First-principles data

BLYP gives trigonal cobalt dibromide (CoBr2) in P-3m1 (remark: it relaxed far from the starting structure) a unit-cell volume (3 atoms) of 138.6 Å³. DFT (PBEsol) gives orthorhombic Be2SnZn2Se5 in Imm2 a unit cell volume of 432.9 Å³ and a number of formula units Z of 2.